crystal  space group  system  method  remark  result  measured
tetragonal NaIF  I4/mmm  -  r2SCAN-L  -  cell volume per atom 24 A^3/atom  -
monoclinic FrCrV2O7  P2/c  -  r2SCAN+U  -  Curie point 13 K; TMF 26 K; Weiss temperature 26 K; bandwidth of spin-wave excitations 7.3 meV  -
amorphous B45Zn22Al17Ca16 oxide  -  -  r2SCAN+rVV10  a learned potential made the glass  mass density 3.124 g cm⁻³; Young's modulus of elasticity 69.155 GPa; mean number of nearest neighbours around a cation 4.151; mean bond length ⟨d⟩ 1.857 Å; formation energy per atom (E_form) -2.630 eV per atom  -
tetragonal CaAu3Si  P4/nmm  -  r2SCAN meta-GGA  -  formation enthalpy -0.6 eV per atom  -
CuGaGeTe4  I-4  -  r2SCAN+rVV10  -  elastic constant C11 60.9 GPa; elastic constant C12 30.0 GPa; elastic constant C13 28.6 GPa; elastic constant C33 60.3 GPa; elastic constant C44 30.6 GPa; elastic constant C66 34.9 GPa  -
tetragonal Rb2KCrF6  I4/m  -  r2SCAN+U  -  VB1–VB2 splitting in the spin channel of the VBM 0.00 eV; energy distance to the opposite-spin VBM 2.34 eV  -
monoclinic Zn2AlAsO6  C2/c  -  r2SCAN meta-GGA  -  elastic shear modulus 69.4 GPa; Young's modulus of elasticity 185 GPa; Poisson coefficient 0.33; ρ 5.39 g cm⁻³; bulk modulus −V(∂P/∂V) 179 GPa; universal anisotropy index (5G_V/GR + KV/KR − 6) 1.5  -
ScAlO3 perovskite  -  -  r2SCAN+D3  -  isotropic shear modulus 135 GPa; polycrystalline Young's modulus E 341 GPa; Poisson's ratio of a randomly oriented polycrystal 0.257; stiffness matrix element C11 468 GPa; stiffness matrix element C12 162 GPa; stiffness matrix element C13 144 GPa  shear modulus = 140 GPa (perovskite, isotropic aggregate)
rhombohedral SrCa2Al4O9  R32  -  GGA-PBEsol  -  average electron effective mass 0.59 m₀  -
orthorhombic Li2SnO3  Cmmm  -  WC  -  θD from elastic constants 413.0 K  -
Sc5Rh6In  Immm  -  r2SCAN meta-GGA  -  spectral width of the hyperbolic regime 0.00 eV; mean imaginary part of the interband dielectric function from 800 to 2500 nm 47  -
tetragonal Ti3Rh2Ir  P4/mmm  -  r2SCAN meta-GGA  -  calculated band gap 0.0 eV  -
rhombohedral InIrSe3 (0001)  R-3  3 Se termination above Ir and, on the other side, In termination above 3 Se  r2SCAN+rVV10  -  avg. surface energy γs 0.50 J/m²; half the trace of the mean surface stress tensor (tensile positive) 0.5 N/m  -
Cs2BeGeTe4  Fddd  bands: hse06, direction: fastest, kelvin: 300, field: 100, length: 50  ensemble Monte Carlo (on r2SCAN's valleys corrected by HSE06)  -  electron drift velocity at 100 kV/cm 0.08 10⁷ cm/s; mean electron energy ⟨E⟩ (F = 100 kV/cm) 0.041 eV; electron ⟨v⟩ over the first 50 nm travelled at F = 100 kV/cm 0.07 10⁷ cm/s; electron drift mobility in the field direction from Monte Carlo simulation 8 cm²/Vs  -
W2SnTe4Se2  P3m1  -  MS-PBEl  -  D(E) averaged from about 0.2 eV below to about 0.2 eV above EF 0.147 states/eV per atom  -
trigonal BaZnO2  P3_121  -  r2SCAN meta-GGA  -  rms thermal displacement of Ba atoms parallel to c at 298 K 0.093 Å; u_rms,⊥c(Ba, 298 K) 0.099 Å; rms thermal displacement of Zn atoms parallel to c at 298 K 0.087 Å; u_rms,⊥c(Zn, 298 K) 0.088 Å; rms thermal displacement of O atoms parallel to c at 298 K 0.107 Å; u_rms,⊥c(O, 298 K) 0.110 Å  -